Computed values

Q: What does revTPSS give for AlOs₃ (space group Fm-3m)?
A: The conventional cell volume is 223.3 Å³ and the number of formula units Z is 4.

Task: estimate the PBE+D3(BJ) result for Sb₂Sr₂CaCu₂O₈ (space group I4/mmm).
Answer: conventional cell volume (30 atoms) 423.4 Å³

Task: estimate the r2SCAN+rVV10 result for Ba2BiO3I (space group P4/nmm).
Answer: conventional cell volume 331.2 Å³ and number of atoms in the cell 14

Task: estimate the DFT (r2SCAN) result for anti-ThCr2Si2-type BiGd₂O₂.
Answer: conventional cell volume 208.4 Å³, number of atoms in the cell 10 and volume per atom 20.84 Å³

Task: estimate the DFT-PBEsol result for Al₈La₃Sr (space group P3m1).
Answer: conventional cell volume 265.5 Å³ and number of atoms in the cell 12

Q: What does DFT-PBEsol give for AlSc₃O₆ (space group R3)?
A: The conventional cell volume (hexagonal axes) is 320.9 Å³ and the number of atoms in the cell is 30.

Q: What does DFT (r2SCAN) give for ordered LaGa₀.₅Al₀.₅N₂ (space group I-4)?
A: The conventional cell volume is 229.0 Å³ and the number of atoms in the cell is 16.

Task: estimate the r2SCANh result for GaHg₂AgSe₄ (space group I-42m).
Answer: conventional cell volume (16 atoms) 432.0 Å³